Simulation summary

Crystal & Symmetry & Method & Result \\
\hline
BaMnF₅ & P2₁2₁2₁, No. 19 & r²SCAN+U & conventional cell volume (Z = 4) 398.2 Å³; volume per atom 14.22 Å³ \\
Ru7Cu & P4/mmm & PET-OMat-S (machine-learned potential) & conventional cell volume 111.6 Å³; number of formula units Z 1; volume per atom 13.95 Å³ \\